Computed values

| Compound | Space group | Functional | Result |
|---|---|---|---|
| Ba2NdMoO6 | C2/m, monoclinic | r2SCAN+U | unit cell volume (20 atoms) 313.6 Å³; volume per atom 15.68 Å³ |
| alpha-HC(NH2)2SnI3 | Amm2, orthorhombic | r2SCAN | unit cell volume 515.0 Å³; number of formula units Z 2 |
| TlBaGaTe5 | I4/mcm | r2SCAN+rVV10 | conventional cell volume 1069 Å³; number of formula units Z 4 |
| Fe2CoPt | Cmcm, orthorhombic | PBEsol | unit-cell volume 195.1 Å³; number of formula units Z 4 |
| KTmPt4 | F-43m, cubic | r2SCAN | unit-cell volume (24 atoms) 448.3 Å³ |
| Ti2FeRhSb2 | R3m, rhombohedral | r2SCAN | unit cell volume (hexagonal axes) 331.6 Å³; number of formula units Z 3; volume per atom 18.42 Å³ |
| WMoSe3S | P3m1, trigonal | GFN1-xTB (tight binding) | cell volume V 112.4 Å³; number of atoms in the cell 6 |
| Nb12InAl3 | Pmmm, orthorhombic | r2SCAN | conventional cell volume 283.8 Å³; number of formula units Z 1; volume per atom 17.74 Å³ |
| NaLi2AsS4 | Pmn2_1, orthorhombic | r2SCAN | cell volume V 348.6 Å³; number of atoms in the cell 16 |
| NaCl-type YSe | - | PBE | unit cell volume (8 atoms) 191.9 Å³; volume per atom 23.99 Å³ |
| Ba2SrIrO6 | C2/m, monoclinic | PBE | volume of the unit cell 320.2 Å³; number of formula units Z 2 |
| GaZr3N5 | C2/m, monoclinic | r2SCAN | volume of the conventional unit cell (Z = 4) 467.6 Å³; volume per atom 12.99 Å³ |
| NiAg3Cu4 | P2/m | EAM (force field) | unit-cell volume 113.3 Å³; number of formula units Z 1 |
| γ-FeSi2 | - | r2SCAN | unit cell volume (12 atoms) 152.6 Å³ |
| KNa2Au3C6 | C2/m, monoclinic | PBEsol | unit-cell volume 476.1 Å³; number of atoms in the cell 24 |
| MgPd5Te | P4/mmm, tetragonal | r2SCAN | volume of the conventional unit cell 118.8 Å³; number of formula units Z 1 |